DFT results

Crystal & Symmetry & Method & Remark & Result \\
\hline
orthorhombic K$_{8}$Li$_{4}$Ba$_{3}$Ni$_{3}$As$_{6}$S$_{6}$ & Pmma & r²SCAN & - & unit cell volume (Z = 2) 1529 Å³ \\
trigonal Ge$_{2}$SbGaTe$_{5}$ & P3m1 & rev-vdW-DF2 & - & volume of the unit cell 255.5 Å³; number of formula units Z 1 \\
NaLi2AsSe4 & I-42m & r²SCAN+rVV10 & - & unit cell volume 380.2 Å³; number of atoms in the cell 16 \\
rhombohedral TiNbC & R-3m & SevenNet-0 (machine-learned potential) & - & volume of the unit cell (hexagonal axes) 250.4 Å³; number of formula units Z 6 \\
orthorhombic HfMo$_{2}$N & Cmmm & HSE06 & - & unit-cell volume (Z = 2) 115.1 Å³ \\
KTi2BiTe & I4mm & r²SCAN & - & cell volume V 300.6 Å³; number of atoms in the cell 10 \\
monoclinic NaCr$_{5}$Te$_{6}$Se$_{2}$ & C2/m & r²SCAN & - & volume of the unit cell 714.3 Å³; number of atoms in the cell 28 \\
tetragonal Y$_{2}$Sb & P4/nmm & PBEsol & - & unit cell volume (Z = 2) 163.2 Å³; volume per atom 27.19 Å³ \\
monoclinic Ca$_{2}$LaLuCu$_{2}$Se$_{6}$ & Pm & HSE06 & - & cell volume 298.2 Å³; number of formula units Z 1 \\
CuInGa4S8 & P-42m & PBEsol & - & unit cell volume 290.8 Å³; number of formula units Z 1; volume per atom 20.77 Å³ \\
triclinic Na$_{3}$Li$_{4}$Cu$_{2}$Cl$_{11}$ & P-1 & r²SCAN & - & cell volume (Z = 1) 431.8 Å³; volume per atom 21.59 Å³ \\
tetragonal Mo$_{4}$TaN$_{4}$ & I4/m & r²SCAN & - & unit-cell volume (Z = 2) 195.1 Å³ \\
Ni2NH & P-4m2 & LDA & - & unit cell volume 31.14 Å³; number of formula units Z 1 \\
TaAl4 & C2/m & PET-OMAD-S (machine-learned potential) & - & conventional cell volume 165.4 Å³; number of atoms in the cell 10 \\
rhombohedral Hf$_{3}$RuN$_{4}$ & R-3m & vdW-DF-cx & - & volume of the unit cell (hexagonal axes, Z = 3) 264.9 Å³ \\
cubic PdGa & Pm-3m & PBEsol & - & unit cell volume 28.83 Å³; number of atoms in the cell 2; volume per atom 14.42 Å³ \\
monoclinic Rb$_{3}$CaNp$_{2}$S$_{6}$ & C2/m & r²SCAN+rVV10 & - & volume of the unit cell (24 atoms) 671.3 Å³; volume per atom 27.97 Å³ \\
cubic krypton (Kr) & Fm-3m & r²SCAN+D3(BJ) & - & volume of the unit cell 185.3 Å³; number of atoms in the cell 4; volume per atom 46.32 Å³ \\
ZnCd3Ti11Mg6CsB30 & No. 156 & r²SCAN & - & unit cell volume 552.8 Å³; number of atoms in the cell 52; volume per atom 10.63 Å³ \\
3R-WS2 & R3m & GFN1-xTB (tight binding) & doubtful: it relaxed to a cell whose proportions differ from the given one's by over 8% & volume of the unit cell (hexagonal axes) 152.5 Å³; number of formula units Z 3 \\
tetragonal Rh$_{4}$Zn$_{3}$Sb & I4/mmm & PET-MAD-S 1.6 (machine-learned potential) & - & cell volume V (Z = 2) 226.0 Å³; volume per atom 14.12 Å³ \\
rhombohedral CaHfN$_{2}$ & R-3m & r²SCAN+rVV10 & - & cell volume V (hexagonal axes) 154.8 Å³; number of atoms in the cell 12 \\
PbZrF6 & Cmme & r²SCAN+rVV10 & - & volume of the unit cell (Z = 4) 442.5 Å³ \\
CdGeSTe & R3m & r²SCAN & - & unit cell volume (hexagonal axes, 12 atoms) 305.3 Å³ \\
rhombohedral PrAlH$_{6}$ & R-3m & r²SCAN & - & unit cell volume (hexagonal axes, Z = 3) 225.6 Å³; volume per atom 9.400 Å³ \\
tetragonal RbNa$_{2}$SbO$_{4}$ & I-42m & r²SCAN+D3(BJ)-ATM & - & conventional cell volume (Z = 2) 266.6 Å³ \\
LuGa3 & Pm-3m & BLYP & - & unit-cell volume (4 atoms) 80.96 Å³; volume per atom 20.24 Å³ \\
rock salt magnesium selenide & - & PW91 & - & conventional cell volume (8 atoms) 166.7 Å³ \\
tetragonal Zn$_{3}$TeO$_{4}$Se$_{2}$ & P4mm & r²SCAN+rVV10 & - & unit cell volume (Z = 1) 171.5 Å³ \\
orthorhombic Lu$_{5}$BiTe$_{4}$ & Immm & PET-OMAD-S (machine-learned potential) & doubtful: it relaxed to a cell whose proportions differ from the given one's by over 8% & cell volume 551.0 Å³; number of atoms in the cell 20 \\
RbLi2SbCl6 & R-3 & SevenNet-l3i5 (machine-learned potential) & - & cell volume (hexagonal axes, Z = 3) 911.0 Å³ \\
hexagonal FePdS$_{2}$ & P-6m2 & PET-OMat-S (machine-learned potential) & - & unit cell volume 62.11 Å³; number of formula units Z 1; volume per atom 15.53 Å³ \\